Ni₂Mg₅Sc₄ (P2/m); r²SCAN; interband part of Im ε(ω) at a photon energy of 3 eV: 9.9; interband part of Im ε(ω) at a photon energy of 5 eV: 5.4